1. Ba2MgS2BrCl (I4mm): r2SCAN0 ΔH_mix relative to Ba2MgS2Br2 (I4/mmm) and Ba2MgS2Cl2 (I4/mmm) 1.497 meV/atom